First-principles data

1. RbS₂Tl (space group I4/mcm), carriers: electrons: a thermal average over PBEsol's bands (fitted to HSE06's) HSE06 conductivity effective mass of electrons 0.353 m_e
2. AlRbTe₂ (space group I4/mcm), carriers: electrons: a thermal average over PBEsol's bands (fitted to HSE06's) HSE06 conductivity effective mass of electrons 0.372 m_e
3. O₂RbTl (space group R-3m), carriers: electrons: a thermal average over PBEsol's bands (fitted to HSE06's) HSE06 conductivity effective mass of electrons 0.315 m_e